First-principles data

Task: estimate the DFT (r2SCAN) result for Ga$_{2}$Al$_{5}$P$_{4}$Bi$_{3}$ (space group R3m).
Answer: cell parameter a 4.122 angstrom, unit-cell parameter c 71.34 angstrom, calculated density 4.865 g cm⁻³ and average nearest-neighbor distance 2.461 angstrom

Q: What does DFT (PBEsol) give for SnGeSi$_{4}$N$_{8}$ (space group Pm)?
A: The cell parameter a is 7.827 angstrom, the length of lattice vector b is 3.014 angstrom and the unit-cell parameter c is 7.959 angstrom.

Task: estimate the DFT (r2SCAN) result for LaYZn2In2 (space group P-3m1).
Answer: cell parameter a 4.663 angstrom, unit-cell parameter c 7.746 angstrom, calculated density 6.695 g cm⁻³, average nearest-neighbor distance 2.889 angstrom and shortest interatomic distance d$_{min}$ 2.699 angstrom

Q: What does DFT (r2SCAN) give for Sn$_{2}$Mg$_{2}$Sr (space group I4/mmm)?
A: The cell parameter a is 4.769 angstrom, the unit-cell parameter c is 12.38 angstrom, the calculated density is 4.407 g cm⁻³, the average nearest-neighbor distance is 3.047 angstrom, the min. Sr–1NN distance is 3.667 angstrom and the distance from Sr to its farthest first-shell neighbor is 3.907 angstrom.